WNbS2Se2 (space group P-6m2) by LDA → unit cell volume (Z = 1) 113.4 Å³, volume per atom 18.90 Å³
Bi3YO4Se2 (space group Amm2) by r2SCAN → unit cell volume (20 atoms) 366.6 Å³
WCsF7 (space group Pa-3) by r2SCAN+U → cell volume V 1204 Å³, number of atoms in the cell 72
CaPb2 (space group Pnma) by PBEsol → unit-cell volume 714.0 Å³, number of formula units Z 8
Fe3Cr3Si2B (space group P-62m) by r2SCAN → unit cell volume 99.63 Å³, number of atoms in the cell 9
CuNa2RbO2 (space group Pnnm) by PBEsol → cell volume V (Z = 2) 213.2 Å³
rock-salt CaS (space group Fm-3m) by BLYP → conventional cell volume 193.5 Å³, number of atoms in the cell 8, volume per atom 24.19 Å³
WMo3O8 (space group P-6m2) by PET-OMAD-S+D3(BJ) (machine-learned potential) → cell volume V 134.3 Å³, number of formula units Z 1, volume per atom 11.19 Å³